Simulation summary

Within r2SCAN, Pd2Ag5 in C2/m is found to have a plasma frequency of 6.57 eV, a rms Fermi velocity of 10.4 ×10⁵ m/s, a resistivity times mean free path of 12.3 ×10⁻¹⁶ Ω m², a lowest plasma frequency of 5.93 eV, a highest plasma frequency of 7.13 eV and a resistivity times mean free path along best axis of 10.8 ×10⁻¹⁶ Ω m².